With r2SCAN+rVV10 shifted to the HSE06 gap, we obtain for the barium silver bromide BaAg4Br6 (I-42m) a refractive index at long wavelengths of 1.97, an electronic permittivity of 3.88, a refractive index at 589 nm of 2.03, a birefringence at long wavelengths of 0.068, a birefringence at 589 nm of 0.076 and a Abbe number of 20.
Calculations on VW4Mo2 intermetallic (P-1) with r2SCAN yield an elastic constant (C11) of 456 GPa, an elastic constant (C12) of 208 GPa, an elastic constant (C13) of 209 GPa, an elastic constant (C22) of 465 GPa, an elastic constant (C23) of 193 GPa and an elastic constant (C33) of 461 GPa.
With MACE-MPA-0 (machine-learned potential), we obtain for V2MoO8 (Cmm2) (-2.25% uniaxial strain along [010]) an energy relative to the unstrained cell of 3.759 meV/atom and a uniaxial stress, positive in tension of -3.600 GPa.
Calculations on PdAu4Ag3 intermetallic (I4/mmm) with HSE06 yield a density of states within about 0.2 eV of the Fermi level of 0.272 states/eV per atom.
Calculations on the copper manganese indium telluride CuMnInTe3 (Cm) with r2SCAN+rVV10 yield a shear modulus of 17.3 GPa, a Young's modulus of 46.4 GPa, a Poisson ratio of 0.34, a density of 5.66 g/cm³, a hydrostatic bulk modulus of 48.0 GPa and a universal anisotropy index of 0.79.
Calculations on the strontium platinum tin silicide Sr2Pt6SnSi (C2/m) with r2SCAN yield a nearest neighbours (Pt–Si) of 2.40 Å, a nearest neighbours (Pt–Sn) of 2.64 Å and a nearest neighbours (Sr–Pt) of 3.15 Å.
With r2SCAN, we obtain for YNi4ZnGa2 intermetallic (R-3m) a nearest neighbours (Ni–Zn) of 2.31 Å, a nearest neighbours (Ni–Ga) of 2.37 Å and a nearest neighbours (Y–Ni) of 2.91 Å.
Calculations on holes in orthorhombic lead(II) zirconate with HSE06 + spin-orbit coupling yield a Seebeck coefficient at 600 K (doping 1e+18 per cm³) of 640 μV/K, a Seebeck coefficient at 600 K (doping 1e+19 per cm³) of 442 μV/K, a Seebeck coefficient at 600 K (doping 1e+20 per cm³) of 250 μV/K and a Seebeck coefficient at 600 K (doping 1e+21 per cm³) of 82 μV/K.
With r2SCAN, we obtain for Zr2Ga intermetallic (I4/mcm) a resistivity times mean free path along worst axis of 15.0 ×10⁻¹⁶ Ω m².
With PBEsol, we obtain for a (100) film of lithium copper oxide Li5CuO4 (thickness: approx. 10 Å, indexing: ordered cell, substitution: Na for outermost Li) an electron affinity of 1.28 eV.
Calculations on K2BaCd2Te4 (C2/m) with MACE-MPA-0+D3(BJ) (machine-learned potential) yield a volume of 37.9 Å³/atom.
With HSE06 + spin-orbit coupling, we obtain for electrons in K2WO4 (C2/m) a Seebeck coefficient at 300 K (doping 1e+18 per cm³) of -425 μV/K, a Seebeck coefficient at 300 K (doping 1e+19 per cm³) of -233 μV/K, a Seebeck coefficient at 300 K (doping 1e+20 per cm³) of -85 μV/K and a Seebeck coefficient at 300 K (doping 1e+21 per cm³) of -19 μV/K.
Calculations on the rubidium bismuth manganese telluride RbBiMnTe3 (P2_1/m) with r2SCAN+rVV10 yield a band centre from the valence band top (filled shells, Mn 3d) of -2.84 eV, an electrons per atom (filled shells, Te 5s) of 1.8, a band centre from the valence band top (filled shells, Te 5s) of -10.26 eV, an electrons per atom (filled shells, Te 5p) of 4.7 and a band centre from the valence band top (filled shells, Te 5p) of -1.71 eV.
Calculations on the strontium cadmium uranium oxide Sr2CdUO6 (P2_1/c) with r2SCAN yield an electronic permittivity of 4.18, an ionic permittivity of 10.7, a refractive index of 2.04, a birefringence of 0.024, a reflectance below the gap of 0.118 and an electronic polarisability of 18.4 Å³ per formula unit.
Calculations on the titanium vanadium carbide Ti2V3C4 (C2/m) (at 12 GPa) with BLYP yield a density of states within about 0.2 eV of the Fermi level of 0.425 states/eV per atom.
With r2SCAN+rVV10, we obtain for 1L-PdSe2/1L-In2Se3-oct a binding energy of 13.78 meV/Å², a spacing of 3.284 Å and an interface dipole of -0.111 eV.
Calculations on holes in Cu2ZnSnSeS3 (P1) with HSE06 + spin-orbit coupling yield a highest power factor over relaxation time (with a coefficient of at least 100 microvolt per K, 300 K) of 15 ×10¹⁰ W/(m K² s).
With r2SCAN+rVV10, we obtain for C2H9GeNO (Pnma) an energy above hull of 333 meV/atom, a cohesive energy of 3.55 eV/atom and a density of 1.73 g/cm³.
With r2SCAN, we obtain for Pd4Pt2Ag intermetallic (R-3m) an electrons per atom (filled shells, Pd 4d) of 9.3, a band centre from the Fermi level (filled shells, Pd 4d) of -2.51 eV, an electrons per atom (filled shells, Pt 5d) of 8.9, a band centre from the Fermi level (filled shells, Pt 5d) of -3.16 eV, an electrons per atom (filled shells, Ag 4d) of 9.8 and a band centre from the Fermi level (filled shells, Ag 4d) of -4.45 eV.
With r2SCAN, we obtain for the lanthanum iridium silicide La3IrSi2 (Pnma) an electrons per atom (filled shells, Si 3p) of 2.9 and a band centre from the Fermi level (filled shells, Si 3p) of -2.01 eV.
With r2SCAN, we obtain for Zn2Ga3Al2 intermetallic (Immm) a theoretical band gap of 0.00 eV.
With r2SCAN+rVV10 with HSE06 band edges, we obtain for Li on Pb's site in beta-PbO (Pbcm) (in the growth that favours it most) (remark: further charges may be stable) a formation energy with Fermi level in mid gap of 0.62 eV.
With r2SCAN shifted to the HSE06 gap, we obtain for SrCaO2 (P4/mmm) a refractive index at long wavelengths of 1.82, an electronic permittivity of 3.32, a refractive index at 589 nm of 1.85, a birefringence at long wavelengths of 0.001, a birefringence at 589 nm of 0.001 and a Abbe number of 39.
With r2SCAN+rVV10, we obtain for Pm-3m NdHg(100) on Fm-3m KF(100) a shortest distance across of 2.58 Å and an interface dipole of 3.50 eV.
With r2SCAN+rVV10, we obtain for the rubidium potassium aluminum bromide RbKAl2Br8 (R-3) an energy above hull of 8 meV/atom, a cohesive energy of 3.33 eV/atom and a density of 3.33 g/cm³.
Calculations on the lanthanum iron silicide LaFe2Si2 (I4/mmm) with r2SCAN yield a permittivity at 633 nm (ε1) of 4.6 and a permittivity at 633 nm (ε2) of 18.
With r2SCAN with HSE06 band edges, we obtain for N on S's site in Cu2HgSnSeS3 (Cm) (site 2a at 0.89 0 0.77) a transition level above valence band (0/-1) of 0.05 eV and a transition level below conduction band (0/-1) of 0.57 eV.
With r2SCAN, we obtain for the barium gallium germanide Ba4Ga3Ge (Pmm2) an elastic constant (C11) of 57.1 GPa, an elastic constant (C12) of 15.9 GPa, an elastic constant (C13) of 11.7 GPa, an elastic constant (C22) of 51.5 GPa, an elastic constant (C23) of 19.9 GPa and an elastic constant (C33) of 29.6 GPa.
Calculations on neutral antisite Ta on the Al sublattice in TaIrAl intermetallic (P-62m) (calculated in a cell of 27 atoms) with rev-vdW-DF2 yield a density of states within about 0.4 eV of the Fermi level of 0.499 states/eV per atom.
Calculations on a neutral N vacancy defect in calcium indium nitride Ca19In8N7 (Fm-3m) (24e site (0.17, 0, 0), under N-rich conditions) with r2SCAN yield a unrelaxed formation energy of 3.65 eV.
Calculations on Ba3Si3ON5Cl (Cc) with r2SCAN yield a quadrupole coupling size (Cl) of 12.9 MHz and a highest NQR line (Cl) of 6.65 MHz.
Calculations on electrons in half-Heusler ScRhTe with r2SCAN + spin-orbit coupling (remark: The undoped crystal's own electrons and holes change the coefficient by 10 μV/K or more up to 10¹⁹ per cm³ at 900 K, and the second set's often at heavier doping and lower temperature too. Those values hang on the gap, and on giving electrons and holes the same relaxation time. r2SCAN usually makes a gap too narrow. HSE06 gives these bands a gap of 0.91 eV) yield a Seebeck coefficient at 600 K (doping 1e+18 per cm³) of -684 μV/K, a Seebeck coefficient at 600 K (doping 1e+19 per cm³) of -494 μV/K, a Seebeck coefficient at 600 K (doping 1e+20 per cm³) of -298 μV/K and a Seebeck coefficient at 600 K (doping 1e+21 per cm³) of -129 μV/K.